Simulation summary

| Crystal | Symmetry | System | Functional | Remark | Result | experiment |
|---|---|---|---|---|---|---|
| B2 AlCo | Pm-3m | - | DFT-PBEsol | - | coefficient of linear expansion at 300 K averaged over the three principal axes 9.192 ×10⁻⁶ K⁻¹; Grüneisen γ(300 K) 1.673; heat capacity Cp at 300 K 43.92 J/(mol K); third-law entropy at 298.15 K 41.94 J/(mol K) | standard entropy 54.4 J/(mol K) (cubic, 298 K) |
| antifluorite Na2Te | - | - | DFT (LDA) | - | coefficient of linear expansion at 300 K averaged over the three principal axes 24.29 ×10⁻⁶ K⁻¹; Grüneisen γ(300 K) 1.274; heat capacity Cp at 300 K 74.34 J/(mol K); third-law entropy at 298.15 K 121.05 J/(mol K) | heat capacity 77.3 J/(mol K) (C1 type, 298.15 K) |
| Al4Rh3Ni | Im-3m | - | DFT-PBEsol | - | coefficient of linear expansion at 300 K averaged over the three principal axes 9.555 ×10⁻⁶ K⁻¹; Grüneisen γ(300 K) 1.976; heat capacity Cp at 300 K 184.08 J/(mol K); third-law entropy at 298.15 K 207.44 J/(mol K) | - |
| TiTa2B6 | R-3m | - | PET-OMAD-S (machine-learned potential) | - | coefficient of linear expansion at 300 K averaged over the three principal axes 6.812 ×10⁻⁶ K⁻¹; Grüneisen γ(300 K) 1.698; heat capacity Cp at 300 K 145.53 J/(mol K); third-law entropy at 298.15 K 120.33 J/(mol K) | - |
| ordered Ta0.5Nb0.5Al3 | Cmmm | - | PET-OMAD-S (machine-learned potential) | - | coefficient of linear expansion at 300 K averaged over the three principal axes 13.23 ×10⁻⁶ K⁻¹; Grüneisen γ(300 K) 2.042; heat capacity Cp at 300 K 90.52 J/(mol K); third-law entropy at 298.15 K 97.04 J/(mol K) | - |
| ordered LiBr0.25Cl0.75 | Pm-3m | - | DFT-PBEsol | - | coefficient of linear expansion at 300 K averaged over the three principal axes 45.87 ×10⁻⁶ K⁻¹; Grüneisen γ(300 K) 2.050; heat capacity Cp at 300 K 50.22 J/(mol K); third-law entropy at 298.15 K 62.76 J/(mol K) | - |
| PdS | P42/mmc | - | DFT-PBEsol | - | third-law entropy at 298.15 K 55.84 J/(mol K) | PdS (P42/m): standard entropy 46 J/(mol K) (298 K) |
| Mg2BaSb2 | I4/mmm | element: Ba | PBEsol, harmonic, at constant volume | - | vibrational heat capacity at 298 K from PBEsol harmonic phonon calculations 119.0 J/(mol K) | - |
| rocksalt RbH | Fm-3m | - | DFT-PBEsol | doubtful | coefficient of linear expansion at 300 K averaged over the three principal axes 37.77 ×10⁻⁶ K⁻¹; Grüneisen γ(300 K) 1.127; heat capacity Cp at 300 K 40.66 J/(mol K); third-law entropy at 298.15 K 63.06 J/(mol K) | - |
| Nb2Zr3Ge3B | P63/mcm | - | PBEsol, quasi-harmonic to first order, at constant pressure, with the electrons' part, if any | - | molar heat capacity Cp at 300 K using the PBEsol functional 204.3 J/(mol K) | - |
| Be | P63/mmc | - | PET-OMAD-S (machine-learned potential) | - | third-law entropy at 298.15 K 8.975 J/(mol K) | standard entropy 9.5 J/(mol K) (298.15 K) |
| CdK2SiS4 | I-42m | - | a learned potential, harmonic, on a structure that the potential relaxed and DFT didn't | - | first phononic band gap edge ratio from a machine-learned interatomic potential (upper/lower, 1 when there is no gap) 1.19; MLIP zero-point energy E_ZPE 39.6 meV/atom; MLIP vibrational entropy S_vib at 298 K 252.0 J/(mol K) | - |